ZrSnSe3S [Pmn21, no. 31], 119Sn Mössbauer spectrum by r2SCAN+rVV10 → isomeric shift of Sn referred to CaSnO3 or SnO2 1.41 mm/s, Sn quadrupole splitting -0.55 mm/s, Vzz(Sn) 6.66 ×10²¹ V/m², EFG asymmetry parameter η at the Sn site 0.02
CsSnIBr2 [P4/mmm], 119Sn Mössbauer spectrum by r2SCAN+rVV10 → isomeric shift of Sn referred to CaSnO3 or SnO2 3.93 mm/s, Sn quadrupole splitting 0.15 mm/s, Vzz(Sn) -1.81 ×10²¹ V/m², EFG asymmetry parameter η at the Sn site 0.00
DyNiSn [Pnma, no. 62], 119Sn Mössbauer spectrum by r²SCAN → isomeric shift of Sn referred to CaSnO3 or SnO2 1.65 mm/s, Sn quadrupole splitting -0.84 mm/s, Vzz(Sn) 10.1 ×10²¹ V/m², EFG asymmetry parameter η at the Sn site 0.09
MgSc2SnO6 [R3], 119Sn Mössbauer spectrum by r²SCAN → isomeric shift of Sn referred to CaSnO3 or SnO2 0.17 mm/s, Sn quadrupole splitting -0.19 mm/s, Vzz(Sn) 2.28 ×10²¹ V/m², EFG asymmetry parameter η at the Sn site 0.00
antiperovskite Mn3SnN [Pm-3m], 119Sn Mössbauer spectrum by r²SCAN → isomeric shift of Sn referred to CaSnO3 or SnO2 1.76 mm/s, Sn quadrupole splitting -0.38 mm/s, Vzz(Sn) 4.63 ×10²¹ V/m², EFG asymmetry parameter η at the Sn site 0.00
La4Ir2Sn [Cmcm, no. 63], 119Sn Mössbauer spectrum by r²SCAN → isomeric shift of Sn referred to CaSnO3 or SnO2 2.00 mm/s, Sn quadrupole splitting 0.92 mm/s, Vzz(Sn) -10.8 ×10²¹ V/m², EFG asymmetry parameter η at the Sn site 0.41
C10H26O6P2Sn [P-1, no. 2], 119Sn Mössbauer spectrum by r2SCAN+rVV10 → isomeric shift of Sn referred to CaSnO3 or SnO2 1.42 mm/s, Sn quadrupole splitting 4.72 mm/s, Vzz(Sn) -57.0 ×10²¹ V/m², EFG asymmetry parameter η at the Sn site 0.03
Ca8Ag2Sn [C2/m, no. 12], 119Sn Mössbauer spectrum by r²SCAN → isomeric shift of Sn referred to CaSnO3 or SnO2 1.89 mm/s, Sn quadrupole splitting -0.80 mm/s, Vzz(Sn) 9.25 ×10²¹ V/m², EFG asymmetry parameter η at the Sn site 0.49
In4Sn2Bi [R-3m, no. 166], 119Sn Mössbauer spectrum by r²SCAN → isomeric shift of Sn referred to CaSnO3 or SnO2 2.94 mm/s, Sn quadrupole splitting 0.05 mm/s, Vzz(Sn) -0.60 ×10²¹ V/m², EFG asymmetry parameter η at the Sn site 0.00
ordered Sn0.5Ge0.5Se [Pmn21, no. 31], 119Sn Mössbauer spectrum by r2SCAN+rVV10 → isomeric shift of Sn referred to CaSnO3 or SnO2 3.28 mm/s, Sn quadrupole splitting 1.01 mm/s, Vzz(Sn) -12.0 ×10²¹ V/m², EFG asymmetry parameter η at the Sn site 0.35
GaSnBiTe [R3m, no. 160], 119Sn Mössbauer spectrum by r2SCAN+rVV10 → isomeric shift of Sn referred to CaSnO3 or SnO2 1.96 mm/s, EFG asymmetry parameter η at the Sn site 0.00
Mg3Sn2 [R-3c, no. 167], 119Sn Mössbauer spectrum by r²SCAN → isomeric shift of Sn referred to CaSnO3 or SnO2 1.92 mm/s, Sn quadrupole splitting -1.64 mm/s, Vzz(Sn) 19.8 ×10²¹ V/m², EFG asymmetry parameter η at the Sn site 0.00
C16H22Cl6F2N2Sn [P-1, no. 2], 119Sn Mössbauer spectrum by r2SCAN+rVV10 → isomeric shift of Sn referred to CaSnO3 or SnO2 0.67 mm/s, Sn quadrupole splitting -0.32 mm/s, Vzz(Sn) 3.42 ×10²¹ V/m², EFG asymmetry parameter η at the Sn site 0.96
Ni6Sn2P [P-62m, no. 189], 119Sn Mössbauer spectrum by r²SCAN → isomeric shift of Sn referred to CaSnO3 or SnO2 1.54 mm/s, Sn quadrupole splitting -0.98 mm/s, Vzz(Sn) 11.8 ×10²¹ V/m², EFG asymmetry parameter η at the Sn site 0.00
Au4Sn [C2/m, no. 12], 119Sn Mössbauer spectrum by r²SCAN → isomeric shift of Sn referred to CaSnO3 or SnO2 2.34 mm/s, Sn quadrupole splitting 0.37 mm/s, Vzz(Sn) 3.89 ×10²¹ V/m², EFG asymmetry parameter η at the Sn site 0.97
Sr2Au4Ga3Sn [P-4m2, no. 115], 119Sn Mössbauer spectrum by r²SCAN → isomeric shift of Sn referred to CaSnO3 or SnO2 1.96 mm/s, Sn quadrupole splitting 0.89 mm/s, Vzz(Sn) -10.7 ×10²¹ V/m², EFG asymmetry parameter η at the Sn site 0.00